Simulation summary

Task: estimate the GGA-PBE result for sillenite Bi$_{12}$TiO$_{20}$.
Answer: formation enthalpy -1.37 eV atom⁻¹

Task: estimate the r2SCAN meta-GGA result for orthorhombic Hf2 Ir1 Rh1 in Pmmn, No. 59.
Answer: formation enthalpy -0.95 eV atom⁻¹

Q: What does r2SCAN+rVV10 give for monoclinic Fe2 S5 Sb1 Sc1 in P2$_1$/m, No. 11?
A: The formation enthalpy is -0.75 eV atom⁻¹.

Q: What does MACE-MPA-0 (machine-learned potential) give for monoclinic O3 Sc1 Y1 in P2$_1$/m, No. 11?
A: The formation enthalpy is -3.49 eV atom⁻¹.

Task: estimate the r2SCAN+U result for trigonal Fe1 K1 Mo2 O8 in P$\bar{3}$m1, No. 164.
Answer: formation enthalpy -1.98 eV atom⁻¹

Q: What does r2SCAN+rVV10 give for monoclinic ordered Cs$_{0.5}$Rb$_{1.5}$ThTe$_3$ in C2/m, No. 12?
A: The formation enthalpy is -1.42 eV atom⁻¹.

Task: estimate the r2SCAN+SOC result for orthorhombic In1 N1 Zr2 in Cmcm, No. 63 (remark: doubtful: it includes the strain energy of another functional's geometry).
Answer: formation enthalpy -1.15 eV atom⁻¹

Q: What does r2SCAN meta-GGA give for CsRb2CrH6 in Fm-3m?
A: The formation enthalpy is -0.25 eV atom⁻¹.

Task: estimate the r2SCAN meta-GGA result for rhombohedral Be3 Er1 P3 in R$\bar{3}$, No. 148.
Answer: formation enthalpy -0.79 eV atom⁻¹

Task: estimate the r2SCAN meta-GGA result for monoclinic Fe1 Ni5 Rh4 in C2/m, No. 12.
Answer: formation enthalpy -0.02 eV atom⁻¹

Task: estimate the AM05 result for hexagonal Ca3 Na3 P2 Sb1 in P$\bar{6}$2m, No. 189 (remark: doubtful: it includes the strain energy of another functional's geometry).
Answer: formation enthalpy -0.72 eV atom⁻¹

Task: estimate the r2SCAN meta-GGA result for hexagonal Ag1 Au3 Cu3 In1 in P$\bar{6}$m2, No. 187 (3 + 3 superlattice).
Answer: formation enthalpy -0.02 eV atom⁻¹

Task: estimate the r2SCAN+rVV10 result for monoclinic Ba6 I3 P1 Sb2 in C2/m, No. 12.
Answer: formation enthalpy -1.68 eV atom⁻¹

Task: estimate the r2SCAN+rVV10 result for tetragonal Au1 I4 Rb5 in I4/mmm, No. 139.
Answer: formation enthalpy -1.39 eV atom⁻¹

Task: estimate the HSE06 hybrid DFT result for tetragonal Hf1 Ru3 Zr2 in P4/mmm, No. 123.
Answer: formation enthalpy -0.93 eV atom⁻¹

Task: estimate the r2SCAN meta-GGA result for monoclinic Co2 Ir1 Ni1 Se8 in P2/m, No. 10.
Answer: formation enthalpy -0.34 eV atom⁻¹